Calculated properties

Formula; Space group; System; Theory; Remark; Result
BaIn2; Imma; +1.5% biaxial strain in the (001) plane, other dimensions held; DFT-HSE06; without LO-TO splitting; highest optical phonon frequency at Γ 134 1/cm
amorphous Fe41Ni30B22Zr7; -; -; DFT-r2SCAN; a learned potential made the glass; "harmonic cV at 100 K 0.228 J/g·K; harmonic cV at 150 K 0.319 J/g·K; harmonic cV at 200 K 0.375 J/g·K; harmonic cV at 250 K 0.410 J/g·K; harmonic cV at room temperature 0.434 J/g·K; harmonic cV at 400 K 0.462 J/g·K"
InAsS2; C2/m; -; DFT-PBEsol; -; ΔHf -0.3 eV/atom
monoclinic SnCuSbSe3; No. 11; (010) slab, t_film = 4.0 Å; HSE12s; -; computed bandgap energy 1.4 eV
orthorhombic CrSeCl; No. 59; -; r²SCAN+rVV10; -; ΔHf -1.2 eV/atom
Cd4As2Br3; Pa-3; on the r2SCAN+rVV10 structure; DFT-HSE06; -; computed bandgap energy 1.9 eV
monoclinic CoZnCuF6; No. 15; -; r²SCAN+U and HSE06; -; "frequency of the strongest IR mode 420 1/cm; infrared intensity IIR of the strongest IR-active phonon 460 km/mol; total infrared intensity 2003 km/mol; highest polar LO phonon frequency 542 1/cm"
hexagonal Au2LaBaSb2; No. 194; -; r²SCAN+rVV10; -; "ωp 1.89 eV; rms electron group velocity at EF 3.17 ×10⁵ m/s; ρ0λ product 46.8 ×10⁻¹⁶ Ω m²; lowest free-carrier plasma energy 1.44 eV; highest plasma frequency ωp in any direction 2.08 eV; ρλ product along the best axis 39.6 ×10⁻¹⁶ Ω m²"
cubic GaNi2Ti3; No. 227; -; DFT-r2SCAN; -; "transport spin polarisation Pt (negative for minority spin) 37 %; smallest principal plasma frequency 1.71 eV; maximum plasma frequency over all directions 1.71 eV; resistivity × mean free path (ρλ) 27.2 10⁻¹⁶ Ω m²; ρλ along the best axis 27.2 10⁻¹⁶ Ω m²; ρ0λ along the worst transport axis 27.2 10⁻¹⁶ Ω m²"
Hf3NiRhPdAl3; P-6; -; DFT-r2SCAN; -; product of resistivity and electron mean free path along the least favourable axis 107 ×10⁻¹⁶ Ω m²
triclinic VMnBiO5; No. 2; -; HSE06, on the structure from r²SCAN+U, of the electrons alone, at long wavelengths; -; "birefringence 0.166; refractive index 2.126"
K3NpBr6; P21/c; -; r²SCAN+rVV10; -; "energy offset ΔE to the next same-spin valence band 0.00 eV; ΔE to VB top of opposite spin 2.21 eV"